DFT results

## double perovskite Cs2NaLuBr6
HSE06 results
theoretical bandgap energy: 5.65 eV